| Formula | Space group | Case | Method | Result | observed |
|---|---|---|---|---|---|
| dimagnesium carbide | Fm-3m, No. 225 | - | r2SCAN | wavenumber shift per unit pressure of the highest-lying mode 8.2 cm-1/GPa; γi of the highest-frequency mode 1.95; γ_min for phonon modes with ω ≥ 50 cm-1 1.1; bulk modulus of elasticity 98 GPa | bulk modulus = 87 GPa (cubic) |
| lithium oxide | P4_2/mnm, No. 136 | (001) plane strained biaxially by +1% | PBEsol | strain energy 0.459 meV/atom; average in-plane normal stress (+ tensile, − compressive) 1.307 GPa | - |